Task: estimate the DFT (r2SCAN) result for KAuN4O12 (space group P2_1/c).
Answer: Pugh's ratio B/G 2.39, longitudinal acoustic velocity 2.39 km/s, transverse wave speed c_T 1.24 km/s, mean sound velocity v_m 1.39 km/s, characteristic Debye temperature Θ 169 K and κ_min 0.46 W/m-K

Task: estimate the DFT (r2SCAN) result for ScBa2HO3 (space group P4/nmm).
Answer: electron band mass 0.87 m0

Task: estimate the DFT (r2SCAN) result for Al2FeMgLa (space group P4/mmm).
Answer: density of states at the Fermi energy 0.31 per eV per atom

Q: What does DFT (PBEsol) give for Al2PAsO8 (space group Cmmm)?
A: The reciprocal of the direction-averaged inverse hole effective mass is 1.296 m0, the Hill-averaged shear modulus G_H is 161.1 GPa, the VRH-averaged elastic modulus E is 393.5 GPa, the Hill-averaged Poisson ratio is 0.221 and the polycrystalline longitudinal sound velocity is 9.831 km/s.

Q: What does vdW-DF-cx give for MoBaN2 (space group P4/nmm) (at the lattice parameters of BaSnN2)?
A: The electronic density of states near the Fermi level (within about 0.2 eV) is 0.998 states/eV per atom.

Task: estimate the DFT (r2SCAN) result for L12 In3Y.
Answer: temperature coefficient of resistance (TCR) at 300 K 0.35 % per K, 77 K resistivity 2.6 uOhm cm, lowest 8 nm nanowire resistivity among the three axes at 300 K 29 uOhm cm, current-weighted MFP at 300 K 9.5 nm, transport relaxation time τ_tr (Drude model, 300 K) 8.6 fs and Wiedemann–Franz electronic thermal conductivity at 300 K 55 W/m-K

Q: What does r²SCAN+U give for V3O7 (space group C2/c)?
A: The V/N is 12 Å³/atom.

Q: What does HSE06 + spin-orbit coupling give for SnCa3F2 (space group Cmcm)?
A: The intrinsic thermopower at 900 K with a scattering rate proportional to the density of states is -649 uV/K.